{"formula": "V2Se5", "sg": "P21/m", "xc": "rev-vdW-DF2", "cell volume V (Z = 2) [Å³]": 316.1}
{"formula": "Nb6RuAu", "sg": "Pm-3, no. 200", "xc": "HSE03", "cell volume V [Å³]": 137.2, "number of formula units Z": 1}
{"formula": "Ba7SrTi8O24", "sg": "I4mm", "xc": "HSE06", "cell volume V [Å³]": 1022, "number of formula units Z": 2, "volume per atom [Å³]": 12.77}
{"formula": "TiFe40Zn7", "sg": "P-42m", "xc": "r2SCAN", "cell volume V [Å³]": 577.9, "number of atoms in the cell": 48, "volume per atom [Å³]": 12.04}
{"formula": "PbNbNBr4", "sg": "C2, no. 5", "xc": "r2SCAN+rVV10", "cell volume V (14 atoms) [Å³]": 372.8, "volume per atom [Å³]": 26.63}
{"formula": "atokite (Pd3Sn)", "xc": "r2SCAN", "cell volume V (4 atoms) [Å³]": 64.04}
{"formula": "HfTiO4", "sg": "P4/mmm", "xc": "SevenNet-l3i5 (machine-learned potential)", "cell volume V [Å³]": 61.16, "number of atoms in the cell": 6}
{"formula": "Sc2PdAg", "sg": "P4/mmm, no. 123", "xc": "PBEsol", "cell volume V (Z = 1) [Å³]": 73.56}
{"formula": "BaCrH4", "sg": "P4/mmm, no. 123", "xc": "r2SCAN", "cell volume V [Å³]": 72.66, "number of formula units Z": 1}
{"formula": "thorium titanate", "sg": "C2/m, no. 12", "xc": "HSE06", "cell volume V [Å³]": 230.2, "number of formula units Z": 2}
{"formula": "La2ZnNiO6", "sg": "P2_1/c, no. 14", "xc": "r2SCAN+U", "cell volume V (20 atoms) [Å³]": 230.2, "volume per atom [Å³]": 11.51}
{"formula": "Sr2HfVO6", "sg": "C2/m, no. 12", "xc": "r2SCAN+U", "cell volume V (Z = 2) [Å³]": 251.4}